DFT results

crystal	symmetry	functional	remark	total spin moment per formula unit [μB]
MgBeTi2V2O8	C2221	r2SCAN+U	-	0.00
MnWB4	No. 71	PBEsol+SOC	another spin order may be lower	2.68
SrPd3Tl2	P6/mmm	r²SCAN	-	0.00
MnZn6In16PbSn8Sb32	No. 111	r2SCAN+rVV10	the magnetic order is undecided	4.81
AgBiCuO4	Imma	r2SCAN+U	-	1.01
Ba2GaBi2P2	No. 66	r2SCAN+rVV10	-	0.00
TiO(NO3)2	No. 12	r2SCAN+rVV10	-	0.00
YHfSi	No. 129	r²SCAN	the magnetic order is undecided	0.04
MgCo2O3	No. 156	mBJ	another spin order may be lower	6.0
hedenbergite (CaFeSi2O6)	-	optB88-vdW	-	4.0
perovskite YFeO3	-	revPBE	in its own antiferromagnetic order	0.00
BaIrO3	No. 15	r2SCAN+rVV10	the magnetic order is undecided	0.97